Computed values

- molybdenum: r²SCAN ρ_ph(300 K) along the best-conducting direction (r2SCAN, SOC-corrected where applicable) 5.46 μΩ·cm